Simulation summary

Formula; Space group; Functional; Remark; Result
hexagonal ScNb2B6; P6/mmm, #191; PET-OMAD-S (machine-learned potential); -; unit cell volume (9 atoms) 82.90 Å³
orthorhombic Si3GeC2; Cmc2_1, #36; LDA; -; "unit cell volume 311.9 Å³; number of formula units Z 4"
monoclinic Ag2Al5; C2/m, #12; r2SCAN; -; "cell volume V (14 atoms) 227.4 Å³; volume per atom 16.24 Å³"
Li2WO4; Fd-3m; HSE06; -; "cell volume 608.2 Å³; number of atoms in the cell 56; volume per atom 10.86 Å³"
monoclinic CaPb2WO6; Pc, #7; r2SCAN; -; volume of the conventional unit cell (20 atoms) 295.0 Å³
orthorhombic Sr2Mg4Bi3Sb; Amm2, #38; Hartree-Fock; -; unit cell volume (20 atoms) 671.5 Å³
LiNbI2Br4; C2; HSEsol; -; "unit cell volume 519.7 Å³; number of formula units Z 2"
hexagonal CsScO2; P6_3/mmc, #194; r²SCAN+rVV10; -; "volume of the unit cell 127.4 Å³; number of formula units Z 2; volume per atom 15.93 Å³"
monoclinic Sc3CoCu2; P2/m, #10; SevenNet-l3i5 (machine-learned potential); -; unit cell volume (6 atoms) 99.40 Å³
orthorhombic ScRu2SiC; Cmcm, #63; r2SCAN; -; "unit cell volume 282.2 Å³; number of formula units Z 4"
Rb2KRhCl6; P-3m1; r²SCAN+rVV10; -; "unit cell volume 314.2 Å³; number of atoms in the cell 10"
tetragonal BaFe2P2; I4/mmm, #139; PBEsol; -; "volume of the conventional unit cell 174.1 Å³; number of atoms in the cell 10"
hexagonal CsNiI3; P6_3/mmc, #194; PBEsol; not the ground state; "cell volume (10 atoms) 358.1 Å³; volume per atom 35.81 Å³"
hexagonal LaLi3Al2; P6/mmm, #191; vdW-DF-cx; -; "cell volume V (Z = 1) 126.9 Å³; volume per atom 21.16 Å³"
tetragonal K2CdSiSe4; I-4, #82; PET-OMAD-S (machine-learned potential); -; "volume of the conventional unit cell 467.9 Å³; number of atoms in the cell 16"
rhombohedral Cs2TiCl3Br3; R3m, #160; PBEsol; -; cell volume (hexagonal axes, Z = 3) 853.3 Å³